DFT results

AlCu4Si in Amm2, pair: Al Si by a learned potential, in random cells that it relaxed and DFT didn't => MLIP ordering energy (MLIP-relaxed cells, no DFT relaxation) 4 meV atom⁻¹